We ran r2SCAN+rVV10 on C12H18BrN4O3Re in P-1 and found that its energy above hull is 156 meV/atom, its cohesive energy is 4.70 eV/atom, its density is 2.30 g/cm³ and its formation energy with spin-orbit coupling is -0.292 eV/atom.